DFT (r2SCAN) run on Mn2Co3Zn3 intermetallic in Pmmm finished: volume of the conventional unit cell (8 atoms) = 99.36 Å³
Stillinger-Weber (force field) run on Zn3HgS3Se in P3m1 finished: volume of the conventional unit cell = 175.2 Å³, number of formula units Z = 1
DFT-PBEsol run on LiAsO2 in P4/nmm finished: volume of the conventional unit cell = 88.10 Å³, number of formula units Z = 2
r²SCAN+D3(BJ) run on scandium oxybromide in C2/m finished: volume of the conventional unit cell = 470.6 Å³, number of atoms in the cell = 24
DFT (r2SCAN) run on Co3Mn10N13 in C2/m finished: volume of the conventional unit cell = 458.6 Å³, number of atoms in the cell = 52
DFT (r2SCAN) run on Sc3AlSi2 in Immm finished: volume of the conventional unit cell (Z = 2) = 225.1 Å³
r²SCAN+rVV10 run on palladium thallium iodide (PdTl3I) in Pm-3m finished: volume of the conventional unit cell = 153.4 Å³, number of atoms in the cell = 5
PET-OMat-S+D3(BJ) (machine-learned potential) run on baddeleyite-type titania in P21/c finished: volume of the conventional unit cell = 116.6 Å³, number of atoms in the cell = 12
PET-OMat-S (machine-learned potential) run on SnGe5 in Imm2 finished: volume of the conventional unit cell (12 atoms) = 311.0 Å³
DFT-PBEsol run on alpha-Sn in Fd-3m finished: volume of the conventional unit cell (8 atoms) = 278.8 Å³
DFT (r2SCAN) run on Mg15Hf48BiN16 in Fmm2 finished: volume of the conventional unit cell = 5686 Å³, number of formula units Z = 4
AM05 run on lead(IV) sulfide in P4/nmm finished: volume of the conventional unit cell (Z = 2) = 129.6 Å³
DFT (r2SCAN) run on hafnium gold nitride (Hf3AuN) in Cmcm finished: volume of the conventional unit cell = 336.8 Å³, number of formula units Z = 4
DFT (r2SCAN) run on AgZn2Al in P-6m2 finished: volume of the conventional unit cell (4 atoms) = 62.28 Å³
MACE-MPA-0 (machine-learned potential) run on tantalum niobium vanadium nitride (Ta3Nb2VN6) in P3 finished: volume of the conventional unit cell = 133.0 Å³, number of formula units Z = 1
DFT (r2SCAN) run on NbMo2 intermetallic in I4/mmm finished: volume of the conventional unit cell = 98.16 Å³, number of atoms in the cell = 6
PET-MAD-S 1.6+D3(BJ) (machine-learned potential) run on ScB4Sb5 in I-4 finished: volume of the conventional unit cell (20 atoms) = 415.1 Å³
PET-MAD-S 1.6 (machine-learned potential) run on magnesium palladium boride (Mg2Pd6B) in Fm-3m finished: volume of the conventional unit cell = 525.8 Å³, number of formula units Z = 4
DFT (r2SCAN) run on HoRhBi intermetallic in P-62m finished: volume of the conventional unit cell (Z = 3) = 196.9 Å³
DFT (r2SCAN) run on AlB2P2Sb in P3m1 finished: volume of the conventional unit cell = 100.9 Å³, number of formula units Z = 1
r²SCAN+rVV10 run on PbLuCuS3 in Cmcm finished: volume of the conventional unit cell (24 atoms) = 494.6 Å³
DFT (r2SCAN) run on Na3Sc2Pb3 intermetallic in P63/mcm finished: volume of the conventional unit cell (16 atoms) = 440.6 Å³, volume per atom = 27.54 Å³
DFT (r2SCAN) run on LaTiSn intermetallic in P4/nmm finished: volume of the conventional unit cell (Z = 2) = 163.6 Å³, volume per atom = 27.26 Å³
PET-MAD-S 1.6 (machine-learned potential) run on indium gallium phosphide (InGa2P3) in Cm finished: volume of the conventional unit cell = 527.9 Å³, number of atoms in the cell = 24
DFT (r2SCAN) run on scandium gallium aluminum nitride (ScGa3Al2N6) in P3m1 finished: volume of the conventional unit cell = 138.5 Å³, number of formula units Z = 1
DFT (r2SCAN) run on sodium tantalum oxide in R3c finished: volume of the conventional unit cell (hexagonal axes) = 354.9 Å³, number of atoms in the cell = 30
hybrid DFT (HSE06) run on calcium nickel nitride (Ca2NiN2) in C2/m finished: volume of the conventional unit cell = 304.8 Å³, number of atoms in the cell = 20, volume per atom = 15.24 Å³
DFT-PBEsol run on TbAu2Si2 in I4/mmm finished: volume of the conventional unit cell (10 atoms) = 181.0 Å³, volume per atom = 18.10 Å³
r²SCAN+rVV10 run on Cu2CoGeAs3 in P-1 finished: volume of the conventional unit cell = 1091 Å³, number of formula units Z = 10
DFT (r2SCAN) run on Pt6Ba2SiSb in C2/m finished: volume of the conventional unit cell = 450.6 Å³, number of formula units Z = 2
DFT (r2SCAN) run on potassium silver bismuth antimonide (K3Ag3BiSb) in R3m finished: volume of the conventional unit cell (hexagonal axes, 24 atoms) = 758.2 Å³, volume per atom = 31.59 Å³
DFT-PBE run on scandium indium nitride (ScInN2) in P-4m2 finished: volume of the conventional unit cell = 61.25 Å³, number of atoms in the cell = 4